First-principles data

compound; space group; functional; remark; result
Y8Sc23CrO48; P2; r2SCAN; -; unit-cell volume (80 atoms) 1005 Å³
Cs2MnCrS4; C2; r2SCAN; -; "unit cell volume 496.8 Å³; number of atoms in the cell 16; volume per atom 31.05 Å³"
perovskite scandium chromite; -; r2SCAN; -; "cell volume (20 atoms) 198.6 Å³; volume per atom 9.930 Å³"
tetragonal Al2SiS; I-42d; r2SCAN; -; "unit cell volume (16 atoms) 346.2 Å³; volume per atom 21.64 Å³"
tetragonal Ta2RuB2 (tantalum ruthenium boride); P4/mbm; PBE; -; cell volume (10 atoms) 119.2 Å³
cubic AlTaO4 (aluminum tantalate); F-43m; PBEsol; -; "unit cell volume (Z = 4) 574.0 Å³; volume per atom 23.92 Å³"
hexagonal As2S3 (arsenic trisulfide); P6_3cm; vdW-DF-cx; -; "unit-cell volume 238.6 Å³; number of formula units Z 2"
trigonal NiAgB2F8; P-3m1; SevenNet-l3i5 (machine-learned potential); -; "unit cell volume 174.4 Å³; number of formula units Z 1"
trigonal intermetallic WMoAl10; P312; RPBE+SOC; -; "unit cell volume 189.0 Å³; number of formula units Z 1; volume per atom 15.75 Å³"
CuAlO2; P3m1; PBEsol; -; cell volume V (Z = 1) 43.76 Å³
fcc cobalt; -; RPBE; -; cell volume (4 atoms) 44.77 Å³
cubic Cs2RbAsF6; Fm-3m; SOGGA; -; "volume of the unit cell 826.1 Å³; number of atoms in the cell 40"
CsBa2Al2F11; I4/mmm; r2SCAN; -; "unit cell volume 520.6 Å³; number of atoms in the cell 32"
TaSn; P213; r2SCAN; -; "unit cell volume (Z = 4) 159.1 Å³; volume per atom 19.89 Å³"
tetragonal CsLiI2 (cesium lithium iodide); P4/nmm; PET-OMat-S (machine-learned potential); -; unit cell volume (8 atoms) 346.3 Å³
Ag3Au3Sn4Sb4; P-1; OFR2; -; unit cell volume (14 atoms) 334.3 Å³
rhombohedral CdMg4S5 (cadmium magnesium sulfide); R3m; PBEsol; -; unit cell volume (hexagonal axes, 30 atoms) 689.2 Å³
rhombohedral TlBiSe2 (thallium bismuth selenide); R-3m; r2SCAN; -; "unit cell volume (hexagonal axes) 361.4 Å³; number of atoms in the cell 12; volume per atom 30.11 Å³"
orthorhombic SrBi2S4 (strontium bismuth sulfide); Cmcm; PET-OMat-S (machine-learned potential); -; "cell volume 750.3 Å³; number of atoms in the cell 28"
SrHfN2; P4/nmm; PBE; -; volume of the conventional unit cell (Z = 2) 135.4 Å³
orthorhombic LiBeN (lithium beryllium nitride); Cmce; r2SCAN; -; unit-cell volume (24 atoms) 209.0 Å³
trigonal InSnCrF6 (indium tin chromium fluoride); P3; r2SCAN+rVV10; doubtful; unit cell volume (Z = 1) 136.8 Å³
Zr3TiO8; P-43m; SevenNet-l3i5 (machine-learned potential); -; "volume of the unit cell 135.6 Å³; number of formula units Z 1; volume per atom 11.30 Å³"
La3Sn; Pm-3m; r2SCAN; -; "unit cell volume 128.5 Å³; number of atoms in the cell 4"